Computed values

Crystal & Symmetry & System & Functional & Frequency below which phonons contribute 50% of κ$_{L}$ in 100 nm grains [cm⁻¹] & Frequency below which phonons contribute 90% of κ$_{L}$ in 100 nm grains [cm⁻¹] \\
\hline
Ag$_{2}$CaO$_{4}$ & I4$_{1}$/a & at T = 600 K & r2SCAN & 79 & 198 \\
FeCaF$_{5}$ & P2$_{1}$/c & at T = 300 K & r2SCAN+U & 61 & 346 \\